Calculated properties

formula, space group, functional, remark, result
Hf5ZrS2, C2, r2SCAN, -, volume of the conventional unit cell 332.0 Å³; number of formula units Z 2; volume per atom 20.75 Å³
ZrTcSi, Pnma, r2SCAN, -, volume of the conventional unit cell (12 atoms) 194.3 Å³
In3AlP2Sb2, Cm, r2SCAN, -, cell volume V 458.0 Å³; number of atoms in the cell 16
Zr6FeNi, I4/mmm, PBEsol, -, volume of the unit cell 300.5 Å³; number of atoms in the cell 16
Mg4HfSiO8, P3m1, HSE06, -, unit cell volume 158.6 Å³; number of atoms in the cell 14
Ni3Cu2Co2, C2/m, MACE-MPA-0 (machine-learned potential), -, volume of the unit cell (14 atoms) 156.7 Å³
Y4AsS3, I4/mmm, PBEsol, -, volume of the conventional unit cell 339.8 Å³; number of formula units Z 2; volume per atom 21.24 Å³
Ba6Bi3N2, I4/mmm, HSE06, doubtful: it relaxed to a cell whose proportions differ from the given one's by over 8%, volume of the unit cell (Z = 2) 826.8 Å³
NaBeSb, P63/mmc, r2SCAN, -, unit-cell volume 138.9 Å³; number of formula units Z 2
InB4N5, R3m, SevenNet-0 (machine-learned potential), doubtful: it relaxed to a cell whose proportions differ from the given one's by over 8%, "conventional cell volume (hexagonal axes, Z = 3) 221.5 Å³"
LaPd5, P6/mmm, r2SCAN+rVV10, -, unit cell volume (6 atoms) 109.0 Å³
Ba3B16O8, C2, r2SCAN, -, unit cell volume (54 atoms) 590.8 Å³
Cs6ZnAs2Te, R-3m, r2SCAN+rVV10, -, "volume of the conventional unit cell (hexagonal axes, Z = 3) 1454 Å³"
MnZnTe2, P-3m1, PET-OMat-S (machine-learned potential), not the ground state, cell volume V 97.44 Å³; number of formula units Z 1
HfZrB4, Pmmm, PBEsol, -, conventional cell volume 59.45 Å³; number of formula units Z 1; volume per atom 9.909 Å³
CsIr3O6, Cmcm, r2SCAN, -, unit cell volume (Z = 4) 701.6 Å³
Cd2Zn2SSe3, P3m1, Stillinger-Weber (force field), -, conventional cell volume 195.6 Å³; number of formula units Z 1; volume per atom 24.45 Å³
ZnGa10O16, R3m, r2SCAN, -, "cell volume (hexagonal axes, Z = 3) 844.8 Å³"
Al2CO, I-42d, MACE-MPA-0 (machine-learned potential), -, cell volume V (Z = 4) 183.6 Å³
Cs4NaAgTa2S8, F222, PBE, -, volume of the conventional unit cell (64 atoms) 2252 Å³
Lu2Ni3P4, P-4m2, r2SCAN, -, unit cell volume (Z = 1) 130.9 Å³; volume per atom 14.54 Å³
V2MoO8, Cmm2, r2SCAN, -, unit cell volume (Z = 2) 285.9 Å³
SnBiTe3, R-3, LDA, -, unit cell volume (hexagonal axes) 1013 Å³; number of formula units Z 6
ZnTaO3, P-1, HSE06, -, volume of the unit cell 137.7 Å³; number of atoms in the cell 10; volume per atom 13.77 Å³